Computed values

We ran DFT-r2SCAN on trigonal Hg4Zn2S3Te3 in P3m1 and found that its enthalpy of formation is -0.4 eV atom⁻¹.

When Y8Si in C2/m is calculated with DFT-r2SCAN, the average volume per atom is 31 Å³ per atom.

We ran r2SCAN+rVV10 on triclinic KMnP2Se7 in P1 and found that its magnitude of the Mn quadrupole coupling constant is 9.09 MHz and its max. NQR freq. (Mn) is 2.71 MHz.

We ran r2SCAN+U and HSE06 on monoclinic NiFeV4O12 in C2 (remark: signs depend on the cell's orientation) and found that its piezoelectric constant e34 is -0.11 C/m² and its piezoelectric constant e36 is 0.19 C/m².

We ran r2SCAN+rVV10 on a HoMg(110)/AlGaN2(100) [wurtzite (11-20)] junction, lattice match 2 (remark: this method failed a lab check: work of separation) and found that its W_sep is 2.52 J m-2.

We ran CAM-B3LYP on rhombohedral ZnSiN2 in R3m (pressure: 6 GPa) and found that its average volume per atom is 10 Å³ per atom.

We ran PBEsol, with HSE06's band energies on ZrCuSiAs-type LaZnAsO and found that its share of electron resistivity from LA and TA phonon scattering (nearest 5%) is 10 %, its momentum relaxation time τm of electrons is 26 fs, its best-axis electron mobility from a full-matrix-element calculation is 240 cm² V⁻¹ s⁻¹, its abs(S) at ne = 10¹⁸ cm⁻³ (same model) is 310 μV/K, its DOS effective mass m*d of electrons with HSE06 band energies is 0.31 m_0 and its μe ⊥ c (tetragonal, trigonal or hexagonal) is 240 cm² V⁻¹ s⁻¹.

We ran DFT-HSE06 on the nitrogen self-interstitial in monoclinic Ca3AlN3 in P21/c (remark: further charges may be stable) and found that its (+3/+1) level relative to the valence band maximum is 0.48 eV, its (+3/+1) level's depth below the conduction band minimum is 3.16 eV, its (+1/0) level relative to the valence band maximum is 0.98 eV, its donor ionization energy (+1/0) is 2.66 eV, its acceptor ionization energy (0/-1) is 1.33 eV and its (0/-1) level's depth below the conduction band minimum is 2.31 eV.